| Crystal | Symmetry | Case | Method | κL ∥ a (within one 100 nm grain) [W/m·K] | Lattice thermal conductivity along the b axis within a single 100 nm grain [W/m·K] | Lattice thermal conductivity along the c axis within a single 100 nm grain [W/m·K] |
|---|---|---|---|---|---|---|
| Ta2VO6 | C2/m | at 600 K | r2SCAN+U | 2.0 | 3.2 | 1.7 |
| Ge3AsP2 | C2/m | at 600 K | r2SCAN+rVV10 | 1.7 | 11 | 2.5 |
| ordered CaSe₀.₈S₀.₂ | Immm | T = 300 K | r2SCAN+rVV10 | 6.8 | 7.4 | 4.4 |
| Li₂O | P4₂/mnm | T = 300 K | DFT-r2SCAN | 13 | 13 | 23 |
| B₂SO₆ | Ibam | T = 300 K | DFT-r2SCAN | 6.0 | 5.9 | 8.4 |
| Mg7Si8O22(O2) | C2/m | at 600 K | DFT-r2SCAN | 1.7 | 2.2 | 4.1 |
| GaFeTeO₆ | P3̄1c | T = 300 K | r2SCAN+U | 6.2 | 6.2 | 5.5 |
| orthorhombic Ca₂Ge | - | T = 600 K | DFT-r2SCAN | 0.90 | 0.97 | 0.88 |
| SnInFe₂O₆ | P1 | T = 300 K | r2SCAN+U | 4.8 | 5.0 | 4.8 |
| IrAsSe | Pca2₁ | T = 300 K | DFT-r2SCAN | 11 | 9.9 | 11 |
| weberite-type U₂Ba₂O₇ | - | T = 300 K | r2SCAN+U | 1.5 | 1.5 | 1.4 |
| Zn3GaAlSe6 | R3 | at 600 K | DFT-r2SCAN | 1.7 | 1.7 | 1.9 |
| Ag₅YBa₂S₆ | C2/m | T = 300 K | DFT-r2SCAN | 0.48 | 0.74 | 0.45 |
| monoclinic double perovskite NbYSr₂O₆ | - | T = 300 K | DFT-r2SCAN | 2.2 | 2.1 | 2.2 |
| stibivanite (VSb₂O₅) | C2/c | T = 300 K | r2SCAN+U | 1.8 | 0.76 | 4.0 |
| 2H-WS2 | P63/mmc | at 300 K | r2SCAN+rVV10 | 47 | 47 | 0.81 |
| AgLuSe₂ | P2₁2₁2₁ | T = 300 K | DFT-r2SCAN | 0.62 | 0.61 | 0.72 |
| PKU-5 (Al4B6O15) | - | at 600 K | DFT-r2SCAN | 3.6 | 3.6 | 7.6 |
| CdSr₂As₂ | Cmc2₁ | T = 600 K | r2SCAN+rVV10 | 1.1 | 0.64 | 0.81 |
| CaAl2Si2-type Cd₂BaAs₂ | P3̄m1 | T = 300 K | r2SCAN+rVV10 | 2.5 | 2.5 | 1.6 |
| Sr(VO)2(PO4)2 | Fdd2 | at 600 K | r2SCAN+U | 2.1 | 1.8 | 2.6 |
| MgCoPdO4 | Imma | at 300 K | r2SCAN+U | 10 | 14 | 8.4 |
| K₂Sb₄O₁₁ | C2/m | T = 300 K | DFT-r2SCAN | 0.75 | 1.1 | 1.0 |
| ZnSr₂As₂ | Ibam | T = 600 K | r2SCAN+rVV10 | 0.96 | 0.85 | 1.1 |